{"compound": "Ge3C", "space_group": "P3m1", "method": "PET-OMAD-S (machine-learned potential)", "cell volume (Z = 2) [Å³]": 134.5}
{"compound": "Sn", "space_group": "P63/mmc", "method": "MACE-MPA-0 (machine-learned potential)", "cell volume [Å³]": 109.9, "number of atoms in the cell": 4}
{"compound": "wittichenite (BiCu3S3)", "method": "DFT-PBEsol", "remark": "it relaxed far from the starting structure", "cell volume [Å³]": 492.5, "number of formula units Z": 4, "volume per atom [Å³]": 17.59}
{"compound": "Nb3In", "space_group": "P4/mmm", "method": "DFT (LDA)", "cell volume [Å³]": 72.02, "number of formula units Z": 1}
{"compound": "LaYO3 (lanthanum yttrium oxide)", "space_group": "P3m1", "method": "DFT-PBE", "cell volume (5 atoms) [Å³]": 76.10}
{"compound": "FrRb2TaTe4 (francium rubidium tantalum telluride)", "space_group": "I-42m", "method": "PET-MAD-S 1.6+D3(BJ) (machine-learned potential)", "cell volume (Z = 2) [Å³]": 706.4}
{"compound": "Zr3NbZn2", "space_group": "P4/mmm", "method": "r2SCAN-L", "cell volume (Z = 1) [Å³]": 115.2}
{"compound": "C3N2H4I", "space_group": "C2/m", "method": "rVV10", "cell volume (40 atoms) [Å³]": 500.5}